Calculated properties

At the r2SCAN+rVV10 level, Nb1 S8 Ti3 in R-3m shows a cell volume (hexagonal axes, 36 atoms) of 714.2 Å³. At the PBEsol level, germanium nitride in I-43d shows a volume of the unit cell (28 atoms) of 315.5 Å³. According to PBEsol, La2Co2O3Se2 in I4/mmm (remark: not the ground state) has a unit cell volume (Z = 2) of 288.4 Å³. At the r2SCAN level, Co1 In1 Rh1 Sc1 in F-43m shows a cell volume V (16 atoms) of 254.9 Å³. At the r2SCAN+rVV10 level, Ge1 Te4 Tl2 Zn1 in I-42m shows a unit cell volume (16 atoms) of 486.9 Å³ and a volume per atom of 30.43 Å³. At the GFN1-xTB (tight binding) level, GeSi7 in R3m shows a unit cell volume (hexagonal axes) of 533.6 Å³ and a number of atoms in the cell of 24. According to N12, Mn1 Re3 Si4 Sr4 in I-42m (remark: not the ground state) has a conventional cell volume (Z = 2) of 541.9 Å³. At the HSE12s level, C1 Mg2 N1 V4 in P-3m1 shows a conventional cell volume of 100.5 Å³, a number of formula units Z of 1 and a volume per atom of 12.57 Å³. According to r2SCAN, Ca1 Ge1 Pt1 Si1 in Cmcm has a unit cell volume (Z = 4) of 309.8 Å³. According to PBEsol, Hg1 In2 Te4 in P-42m has a unit-cell volume of 242.1 Å³ and a number of atoms in the cell of 7. According to r2SCAN, C3 Hf1 Ti5 in C2/m has a cell volume V (Z = 8) of 1000 Å³. At the PBEsol level, Ba2 Bi2 O7 in C2/m shows a conventional cell volume (22 atoms) of 470.1 Å³ and a volume per atom of 21.37 Å³. At the PET-OMat-S+D3(BJ) (machine-learned potential) level, S2 Se1 Te1 W2 in Cm shows a unit cell volume (24 atoms) of 479.0 Å³. According to WC, Cd1 Pb3 S1 Se3 in P4mm has a volume of the unit cell of 214.3 Å³ and a number of atoms in the cell of 8. At the r2SCAN+D3(BJ) level, AsSb4P in Cm shows a volume of the conventional unit cell (Z = 2) of 345.2 Å³. According to r2SCAN+rVV10, niobium triiodide in Cc has a volume of the unit cell of 1106 Å³ and a number of formula units Z of 8. At the MS-B86bl level, Hg1 S2 Zn1 in R3m (remark: doubtful: the cell isn't fully relaxed) shows a unit-cell volume (hexagonal axes) of 556.3 Å³ and a number of formula units Z of 6. At the r2SCAN level, N6 Pa1 Pu2 Sr3 in C2/m shows a unit-cell volume of 403.7 Å³ and a number of atoms in the cell of 24. At the PBE level, Ag1 Al2 Ti1 in P-6m2 shows a cell volume (Z = 1) of 66.54 Å³. According to LDA, Cu1 V3 in Cmmm has a cell volume of 97.43 Å³, a number of formula units Z of 2 and a volume per atom of 12.18 Å³. According to PET-OMAD-S (machine-learned potential), Ba3 Mg4 Sr1 in Im-3m has a volume of the unit cell of 610.6 Å³ and a number of formula units Z of 2. According to r2SCAN, Ca2 Cu3 Nd2 O8 in I4/mmm has a unit cell volume (30 atoms) of 365.7 Å³ and a volume per atom of 12.19 Å³. At the r2SCAN+rVV10 level, SbSeBr in R3m shows a unit cell volume (hexagonal axes) of 271.8 Å³ and a number of atoms in the cell of 9. According to r2SCAN, Ba3CaPt2 in R3m has a cell volume (hexagonal axes, 18 atoms) of 753.7 Å³. At the LDA level, Co1 I1 Te1 in Pmmn shows a cell volume V (Z = 2) of 150.4 Å³. At the PBEsol level, Hg1 Te5 Zn4 in R3m shows a unit cell volume (hexagonal axes) of 874.7 Å³ and a number of formula units Z of 3. According to r2SCAN, magnesium telluride in P4<sub>2</sub>/mnm has a conventional cell volume (8 atoms) of 281.2 Å³ and a volume per atom of 35.15 Å³. According to PBEsol, Fe3 Ni2 in P4/mmm has a conventional cell volume of 108.5 Å³, a number of atoms in the cell of 10 and a volume per atom of 10.85 Å³. According to SevenNet-0 (machine-learned potential), Li2 Se3 U1 in C2/m has a volume of the unit cell of 546.4 Å³ and a number of atoms in the cell of 24. According to HSE06, CsNa2Bi in Pmmn has a unit cell volume of 331.0 Å³ and a number of atoms in the cell of 8. At the GFN1-xTB (tight binding) level, Al1 In3 N4 in Amm2 shows a conventional cell volume of 268.5 Å³ and a number of formula units Z of 2. At the PBEsol level, K3 Nb1 O2 S2 in Fmm2 shows a unit-cell volume of 848.5 Å³ and a number of atoms in the cell of 32.